First-principles data

- Se4 Te1 Zn5 (space group P3m1): r2SCAN+rVV10 formation energy from the elements -0.74 eV atom⁻¹
- amorphous Hf2Si2O5N2, Ag on Si's site: HSE06 (remark: this method failed its lab check in oxides; a learned potential made the glass) std. dev. of the 0/-1 charge transition level (above VBM, over sites) 0.34 eV, std. dev. of the -2/-3 charge transition level (above VBM, over sites) 0.43 eV, std. dev. of the 0/-2 charge transition level (above VBM, over sites) 0.17 eV
- Pb2YNbO6 (space group C2/m): HSE06 strong-absorption onset (α = 10 μm⁻¹) 4.370 eV, reflectance at 589 nm 16.45 %, 589 nm refractive index 2.364, Im(ñ) at 589 nm 0.000, 193 nm refractive index 2.432, Im(ñ) at 193 nm 1.569
- Ga1 O6 Ti1 V2 (space group R3): r2SCAN+U energy above the convex hull 62 meV/atom, volumetric mass density 5.13 g cm⁻³
- C5 Ti8 (space group R-3m): r2SCAN volumetric mass density 4.58 g cm⁻³, energy above the convex hull of competing phases 21 meV/atom, E<sub>coh</sub> 6.66 eV atom⁻¹, density of states at the Fermi level 0.34 per eV per atom
- F6 Na1 Rb2 Yb1 (space group R-3): r2SCAN average volume of rubidium atoms by Bader partitioning 25.3 Å^3, average volume of sodium atoms by Bader partitioning 7.7 Å^3, average volume of ytterbium atoms by Bader partitioning 11.8 Å^3, average volume of fluorine atoms by Bader partitioning 16.4 Å^3
- Ca2 Cu1 N1 Pt1 (space group P4/mmm): r2SCAN percentage of solar radiation absorbed by an opaque slab 53 %, luminous transmittance of a 10 nm thick film 21 %, spectral width of the hyperbolic regime 0.00 eV, average interband contribution to Im(ε) in the 800–2500 nm range 12
- Al1 In1 Sc1 Ti1 (space group I4/mmm): PBEsol (remark: without LO-TO splitting) top zone-centre optical mode 307 cm-1
- Au2 Pd2 Sn1 (space group Imma): HSE06 theoretical energy gap 0.00 eV
- Hf1 Mg1 Zn6 (space group Amm2): r2SCAN G 45.5 GPa, Young's modulus (Y) 117 GPa, Poisson's coefficient ν 0.29, volumetric mass density 7.84 g cm⁻³, bulk modulus (K) 92.6 GPa, Ranganathan–Ostoja-Starzewski anisotropy index 0.85
- Pnma Ca2Sn(001) on P-3m1 AgScSe2(10-14): r2SCAN+rVV10 with HSE06 band edges barrier height for holes going from Ca<sub>2</sub>Sn to AgScSe<sub>2</sub> 1.21 eV, barrier height for electrons going from AgScSe<sub>2</sub> to Ca<sub>2</sub>Sn 0.24 eV
- Cu2 Pt3 Ti1 (space group Cmmm): LDA theoretical energy gap 0.00 eV
- orthorhombic LaS<sub>2</sub>, N<sub>S</sub>, Wyckoff 4c, x = 0.1, y = 0.25, z = 0.66: r2SCAN with HSE06 band edges unpaired-spin count for q = +1 0.00, unpaired-spin count for q = 0 1, unpaired-spin count for q = -1 0.00
- Nb2 W5 (space group R-3m): r2SCAN B<sub>0</sub> 274 GPa
- Cu2 Sn1 Ti1 (space group Pmmn): r2SCAN 3d-projected electron count per Cu site in the occupied bands 9.7, mean energy of the filled copper 3d states measured from the Fermi level -3.39 eV, 3d-projected electron count per Ti site in the occupied bands 3.0, mean energy of the filled titanium 3d states measured from the Fermi level -1.68 eV, 5s-projected electron count per Sn site in the occupied bands 1.4, mean energy of the filled tin 5s states measured from the Fermi level -8.41 eV
- Ho1 O4 V1 (space group I4<sub>1</sub>/amd), 300 K: r2SCAN median mean free path Λ of thermal energy carriers 35 nm, median group speed of heat-conducting phonon modes 3.0 km/s, median heat-carrier lifetime 11 ps
- La2MnIrN4 (space group P3121): r2SCAN total magnetic moment per atom 0.24 μB per atom
- Ga2Al2Te3S3 (space group Cm): rSCAN (remark: doubtful: it includes the strain energy of another functional's geometry) formation energy from the elements -0.70 eV atom⁻¹
- Be/GaP (001) metal-semiconductor junction: r2SCAN with HSE06 band edges (remark: this method failed a lab check: a barrier's change between two contacts on one III–V crystal; this method failed a lab check: a barrier's change between two nitrides or other such compounds on Si or Ge) n-type Schottky barrier 0.980 eV, p-type Schottky barrier 1.25 eV
- Ag1 O4 P1 Zn1 (space group P2<sub>1</sub>/c), H<sub>i</sub>: HSE06 (−1/+1) transition level above the valence band 2.90 eV, (−1/+1) transition level below the conduction band 0.70 eV
- C1 N1 Nb1 V1 (space group I4<sub>1</sub>md): SevenNet-l3i5 (machine-learned potential) lowest ω<sub>opt</sub>(Γ) (< 0 if imaginary) 77.44 cm-1
- Sc3MoO6 (space group R-3): r2SCAN+U m*<sub>DOS</sub> (electrons) 3.8 m₀, conduction band effective density of states N<sub>c</sub> at 300 K 1.8e+20 cm^-3, ΔE to next CB (same spin) 0.00 eV, effective hole mass for density of states calculations 22 m₀, effective DOS N<sub>v</sub> (T = 300 K) 2.6e+21 cm^-3, splitting between the top valence band and the next same-spin band 0.13 eV
- NiRuIr6 (space group P4/mmm): r2SCAN total magnetic moment per atom 0.00 μB per atom
- Al3 Au4 In1 Sr2 (space group P-4m2): r2SCAN position of the reflectivity dip 670 nm, minimum reflectance of the dip 68 %